We ran r²SCAN+U on NiGaCrO4 (space group Imma) and found that its conventional cell volume (Z = 4) is 283.1 Å³.
When MoIr (space group P-3m1) is calculated with RPBE, the unit cell volume is 123.3 Å³, the number of atoms in the cell is 8 and the volume per atom is 15.42 Å³.
When MgZnTeS (space group P3m1) is calculated with DFT-HSE06, the unit cell volume is 103.8 Å³ and the number of formula units Z is 1.
When Y6Ir3CoNi2Zn3 (space group Imm2) is calculated with DFT-PBEsol, the unit cell volume (Z = 2) is 559.0 Å³ and the volume per atom is 18.63 Å³.
When K2PuI4Cl2 (space group C2/m) is calculated with r²SCAN+rVV10, the volume of the unit cell (18 atoms) is 682.2 Å³ and the volume per atom is 37.90 Å³.
When 2H-ScCuO2 (space group P63/mmc) is calculated with vdW-DF, the unit-cell volume (8 atoms) is 108.2 Å³ and the volume per atom is 13.52 Å³.
We ran DFT-r2SCAN on CuGe4P3 (space group Amm2) and found that its volume of the conventional unit cell is 320.2 Å³ and its number of formula units Z is 2.
We ran SCAN on GaAlN2 (space group P4/mmm) and found that its unit cell volume is 35.60 Å³ and its number of formula units Z is 1.
When GdSb2O4Cl (space group P4/mmm) is calculated with DFT-r2SCAN, the unit cell volume (8 atoms) is 126.8 Å³.
We ran WC on Ta2WSi6 (space group C222) and found that its unit cell volume (Z = 2) is 253.4 Å³.
We ran DFT-HSE06 on beta-CuAlO2 and found that its volume of the conventional unit cell (16 atoms) is 177.8 Å³.
When RbSiH2 (space group C2) is calculated with DFT (LDA), the unit cell volume is 342.4 Å³, the number of formula units Z is 4 and the volume per atom is 21.40 Å³.
We ran DFT-PBEsol on UPSe (space group P4/nmm) and found that its cell volume (Z = 2) is 118.5 Å³.
When AgNiSn (space group I4/mmm) is calculated with PET-OMat-S (machine-learned potential), the conventional cell volume is 206.9 Å³ and the number of atoms in the cell is 12.
When Li2PtH4 (space group I4/mmm) is calculated with DFT-PBE, the unit cell volume is 134.8 Å³, the number of formula units Z is 2 and the volume per atom is 9.625 Å³.
When Cr3Mo3Si2 (space group R-3) is calculated with DFT-r2SCAN, the volume of the unit cell (hexagonal axes, 48 atoms) is 623.7 Å³.
When V2O5 (space group P-1) is calculated with optB86b-vdW, the cell volume is 180.0 Å³ and the number of atoms in the cell is 14.
When rutile-type CaBr2 is calculated with MACE-MPA-0 (machine-learned potential), the cell volume V (6 atoms) is 207.9 Å³ and the volume per atom is 34.66 Å³.
We ran PBE+D3(BJ) on LaScTe3 (space group P3m1) and found that its unit cell volume (5 atoms) is 189.2 Å³.
When Sc2InGaN4 (space group P21/m) is calculated with DFT-r2SCAN, the cell volume V is 179.5 Å³, the number of atoms in the cell is 16 and the volume per atom is 11.22 Å³.
When CaPtAl (space group Pbcm) is calculated with MACE-MPA-0 (machine-learned potential), the unit cell volume is 253.2 Å³ and the number of atoms in the cell is 12.
When rock-salt AlP (space group Fm-3m) is calculated with GFN1-xTB (tight binding), the unit cell volume is 138.8 Å³ and the number of formula units Z is 4.
When Ni2CoSi (space group P4/mmm) is calculated with DFT-r2SCAN, the unit cell volume is 41.76 Å³, the number of atoms in the cell is 4 and the volume per atom is 10.44 Å³.
When RuAl2 (space group P6422) is calculated with DFT-PBE, the unit cell volume is 126.6 Å³, the number of atoms in the cell is 9 and the volume per atom is 14.07 Å³.
When ZrTe5 (space group Cmcm) is calculated with r²SCAN+D4, the unit cell volume (24 atoms) is 825.1 Å³ and the volume per atom is 34.38 Å³.
When Sc3SbTe2 (space group Immm) is calculated with r²SCAN+rVV10, the cell volume (Z = 2) is 303.1 Å³ and the volume per atom is 25.26 Å³.
We ran PET-OMat-S (machine-learned potential) on Sr3GeO5 (space group P-43m) and found that its cell volume is 153.7 Å³ and its number of formula units Z is 1.
We ran DFT-r2SCAN on Sc6Bi2PS3 (space group C2/m) and found that its unit cell volume (Z = 2) is 502.3 Å³.
When YMoSbO7 (space group P21/m) is calculated with r²SCAN+rVV10, the unit cell volume (20 atoms) is 320.2 Å³ and the volume per atom is 16.01 Å³.
When MgZn3O4 (space group P-43m) is calculated with DFT-PBEsol, the cell volume V is 94.41 Å³, the number of formula units Z is 1 and the volume per atom is 11.80 Å³.
When TmAgMo2O8 (space group P4/nnc) is calculated with DFT-HSE06, the unit cell volume (Z = 2) is 318.0 Å³ and the volume per atom is 13.25 Å³.
We ran PET-OMat-S (machine-learned potential) on ZnSnCl6 (space group R-3) and found that its unit cell volume (hexagonal axes) is 587.3 Å³ and its number of formula units Z is 3.